Simulation summary

- wurtzite indium phosphide (space group No. 186): r²SCAN unit cell volume 103.0 Å³, number of formula units Z 2
- Li2NbO3 (space group Immm): GGA-PBEsol cell volume (Z = 2) 108.5 Å³
- O1 Se4 Zn5 (space group No. 119): MACE-MPA-0+D3(BJ) (machine-learned potential) unit-cell volume (20 atoms) 402.3 Å³, volume per atom 20.11 Å³
- Ga1 N2 Sc1 (space group No. 166): PET-OMAD-S+D3(BJ) (machine-learned potential) unit cell volume (hexagonal axes) 120.6 Å³, number of formula units Z 3